| Formula | Symmetry | Method | Remark | Result |
|---|---|---|---|---|
| Bi₃Br₇Se | P3m1 | r²SCAN+rVV10 | - | volume of the conventional unit cell 372.8 Å³; number of atoms in the cell 11; volume per atom 33.89 Å³ |
| ClISe | P1 | DFT (LDA) | doubtful: it relaxed to a cell whose proportions differ from the given one's by over 8% | unit cell volume 202.0 Å³; number of formula units Z 2 |